DFT results

monoclinic Li<sub>4</sub>CrSbO<sub>6</sub> (space group C2) by r2SCAN+U -> energy of formation -2.2 eV per atom
monoclinic EuMoO<sub>4</sub>F (space group P2<sub>1</sub>/c), point defect V<sub>O</sub><sup>×</sup>, 4e site (0.5, 0.07, 0.66), under O-rich conditions by r2SCAN -> unrelaxed formation energy 4.02 eV, change of net moment 2 μB
a-Fe<sub>56</sub>B<sub>26</sub>Hf<sub>9</sub>Zr<sub>9</sub> by r2SCAN (remark: a learned potential made the glass) -> density 8.138 g/cm³, formation energy -0.092 eV/atom
CsHIF7 (space group P-1) by r2SCAN -> mean on site force constant (Cs) 31 N/m, mean on site force constant (H) 169 N/m, mean on site force constant (I) 633 N/m, mean on site force constant (F) 136 N/m
grandidierite (MgAl<sub>3</sub>SiO<sub>6</sub>(BO<sub>3</sub>)), at a temperature of 600 K by r2SCAN -> lattice thermal conductivity 5.8 W/(m K), isotopically pure lattice thermal conductivity 5.9 W/(m K), lattice thermal conductivity in 100 nm grains 4.6 W/(m K), lattice thermal diffusivity 1.8 mm²/s, isochoric heat capacity 3.24 MJ/(m³ K), heat capacity weighted anharmonic linewidth percent of frequency 2.1
triclinic Ag<sub>2</sub>CdZn<sub>3</sub>Ga<sub>2</sub>S<sub>8</sub> (space group P1), at 6 GPa by HSE06 -> calculated band gap 2.9 eV
orthorhombic Rb<sub>2</sub>NaAgTiTe<sub>4</sub> (space group C222) by LDA -> mean electron mass 0.97 electron masses
orthorhombic TmPdGa intermetallic (space group Pnma) by r2SCAN -> field gradient Vzz (Pd) 11.6 ×10²¹ V/m², field gradient's asymmetry (Pd) 0.29, quadrupole coupling size (Pd) 185 MHz, highest NQR line (Pd) 54.5 MHz, field gradient Vzz (Ga) 8.04 ×10²¹ V/m², field gradient's asymmetry (Ga) 0.14